DFT results

Within r²SCAN+rVV10, KSbS2 [C2/c] is found to have a conventional cell volume (16 atoms) of 458.2 Å³.
Y3Pd12Sb [P4/mmm] was studied in DFT (r2SCAN), where its conventional cell volume (16 atoms) equals 270.7 Å³.